{"compound": "trigonal Mg1 Pt2 Si2 Sr1", "space_group": "P-3m1", "method": "DFT (r2SCAN)", "formation energy from the elements [eV atom⁻¹]": -0.91}
{"compound": "tetragonal Li8 Si1", "space_group": "I4/mmm", "method": "DFT (PBEsol)", "formation energy from the elements [eV atom⁻¹]": -0.09}
{"compound": "monoclinic Au1 Rh1 Te4", "space_group": "P2/m", "method": "r²SCAN+rVV10", "formation energy from the elements [eV atom⁻¹]": -0.30}
{"compound": "Sc3Sb2S", "space_group": "P-3m1", "method": "SevenNet-l3i5 (machine-learned potential)", "formation energy from the elements [eV atom⁻¹]": -1.25}
{"compound": "ScMn2B6", "space_group": "Immm", "method": "LAK", "remark": "doubtful: it includes the strain energy of another functional's geometry", "formation energy from the elements [eV atom⁻¹]": -0.35}
{"compound": "CaMgSn2O6", "space_group": "C2/m", "system": "2 + 2 superlattice", "method": "SevenNet-0+D3(BJ) (machine-learned potential)", "formation energy from the elements [eV atom⁻¹]": -2.25}
{"compound": "orthorhombic Ag1 La1 S1 Sr1 Te2", "space_group": "Cmcm", "method": "DFT (r2SCAN)", "formation energy from the elements [eV atom⁻¹]": -1.63}
{"compound": "orthorhombic In4 Pd2 Sc5", "space_group": "Pbam", "method": "DFT (r2SCAN)", "formation energy from the elements [eV atom⁻¹]": -0.75}
{"compound": "monoclinic Hf4 In5 V2", "space_group": "P2/m", "method": "DFT (r2SCAN)", "formation energy from the elements [eV atom⁻¹]": -0.17}
{"compound": "trigonal Al1 As2 In2 Sb1", "space_group": "P3m1", "method": "r²SCAN+SOC", "formation energy from the elements [eV atom⁻¹]": -0.33}
{"compound": "tetragonal Pd4 Ta1", "space_group": "I4/m", "method": "MACE-MPA-0 (machine-learned potential)", "formation energy from the elements [eV atom⁻¹]": -0.42}
{"compound": "hexagonal Au1 Sc1 Si1", "space_group": "P-6m2", "method": "DFT (r2SCAN)", "formation energy from the elements [eV atom⁻¹]": -0.81}
{"compound": "trigonal C6 Cu3 Ge2 Li2 Na2", "space_group": "P-3m1", "method": "DFT (PBEsol)", "formation energy from the elements [eV atom⁻¹]": -0.08}
{"compound": "orthorhombic GeS", "space_group": "Pnma", "method": "r²SCAN+D4", "formation energy from the elements [eV atom⁻¹]": -0.27, "measured": "formation enthalpy = -69 kJ/mol, or -0.358 eV/atom (298 K)"}
{"compound": "tetragonal F5 Rb2 V1", "space_group": "P4/mmm", "method": "r²SCAN+U", "formation energy from the elements [eV atom⁻¹]": -3.19}
{"compound": "tetragonal Au1 Hf2", "space_group": "I4/mmm", "method": "DFT-LDA", "formation energy from the elements [eV atom⁻¹]": -0.46}
{"compound": "Na3V(SO4)3", "space_group": "R3c", "method": "DFT (r2SCAN)", "formation energy from the elements [eV atom⁻¹]": -1.90}
{"compound": "cubic Zn1 Zr3", "space_group": "Pm-3n", "method": "DFT (PBEsol)", "formation energy from the elements [eV atom⁻¹]": -0.15}
{"compound": "BaSb4O6", "space_group": "P4/mmm", "method": "revTPSS", "remark": "doubtful: it includes the strain energy of another functional's geometry", "formation energy from the elements [eV atom⁻¹]": -1.37}
{"compound": "orthorhombic Ag2 Hf1 O5 Si1", "space_group": "Cmcm", "method": "DFT (r2SCAN)", "formation energy from the elements [eV atom⁻¹]": -2.27}
{"compound": "hexagonal Ga1 Ni3 Sb1", "space_group": "P-6m2", "method": "DFT (r2SCAN)", "formation energy from the elements [eV atom⁻¹]": -0.31}
{"compound": "rhombohedral As1 Ba2 I1", "space_group": "R-3m", "method": "DFT (r2SCAN)", "formation energy from the elements [eV atom⁻¹]": -1.76}
{"compound": "trigonal Co1 I1 Mg1 O6", "space_group": "P312", "method": "DFT (r2SCAN)", "formation energy from the elements [eV atom⁻¹]": -1.24}
{"compound": "fluorcaphite (SrCa4(PO4)3F)", "method": "DFT (r2SCAN)", "formation energy from the elements [eV atom⁻¹]": -3.25}